Computed values

[RPBE] Gd5Ge3C in P63/mcm, (0001) facet: E_ads(C) from RPBE = 2.03 eV